Crystal & Space group & System & Method & z_max − z_min of the non-H nuclei in the slab [Å] & Closest contact distance among atoms other than hydrogen [Å] \\
\hline
ordered Si₀.₅Ge₀.₂₅Sn₀.₂₅ (010) & Fmm2 & film thickness: 19.4 Å, termination: H & r²SCAN & 18.09 & 2.390 \\